First-principles data

Calculations on Ba2MgGa3Sn4 (P-4m2) with r²SCAN yield a N(E_F) of 0.28 per eV per atom. Calculations on Ta2RhAu (Pmmm) with r²SCAN yield a N(E_F) of 0.63 per eV per atom. With r²SCAN, we obtain for BaIr3Sn2 (P6/mmm) a N(E_F) of 0.31 per eV per atom. With r²SCAN, we obtain for B4Ta3Zr (Pmm2, no. 25) a N(E_F) of 0.22 per eV per atom. With r2SCAN+rVV10, we obtain for Br3Cu2Se (C2/m, no. 12) a N(E_F) of 0.43 per eV per atom. Calculations on NiP3Si3 (P2_1, no. 4) with r²SCAN yield a N(E_F) of 0.33 per eV per atom. With r²SCAN, we obtain for CuRhTi4 (Cmmm, no. 65) a N(E_F) of 0.46 per eV per atom. With r²SCAN, we obtain for S7Y8 (Fm-3m, no. 225) a N(E_F) of 0.54 per eV per atom. With r²SCAN, we obtain for La2Ir4Sn3Ge (P-4m2) a N(E_F) of 0.54 per eV per atom. Calculations on La3ScSe8Y3 (R-3m, no. 166) with r2SCAN+rVV10 yield a N(E_F) of 0.45 per eV per atom. With r2SCAN+rVV10, we obtain for GaSbTe2 (R-3m) a N(E_F) of 0.033 per eV per atom. Calculations on MnCo2 (Fd-3m) with r²SCAN yield a N(E_F) of 0.82 per eV per atom. With r²SCAN, we obtain for IrMnSi (Pnma, no. 62) a N(E_F) of 0.050 per eV per atom. Calculations on Co5Cr3 (Cmmm, no. 65) with r²SCAN yield a N(E_F) of 0.59 per eV per atom. Calculations on Au9Ca2Ga3 (C222, no. 21) with r²SCAN yield a N(E_F) of 0.28 per eV per atom. Calculations on InNbS2 (P-6m2, no. 187) with r²SCAN yield a N(E_F) of 0.40 per eV per atom. With r2SCAN+rVV10, we obtain for BrHg4 (C2/m, no. 12) a N(E_F) of 0.23 per eV per atom. With r²SCAN, we obtain for Cr3Ir (Pm-3n) a N(E_F) of 0.94 per eV per atom. Calculations on Fe5Si3 (Im-3m, no. 229) with r²SCAN yield a N(E_F) of 0.44 per eV per atom. With r²SCAN, we obtain for La3AlSn2 (Pnma) a N(E_F) of 0.53 per eV per atom. With r²SCAN, we obtain for AcOsRuSi2 (I-4m2, no. 119) a N(E_F) of 0.32 per eV per atom. Calculations on MnNiZn (Imm2, no. 44) with r²SCAN yield a N(E_F) of 0.33 per eV per atom. Calculations on Sr2ZnGe2 (C2/m) with r²SCAN yield a N(E_F) of 0.074 per eV per atom. With r²SCAN, we obtain for DyPtSi (Pnma, no. 62) a N(E_F) of 0.41 per eV per atom.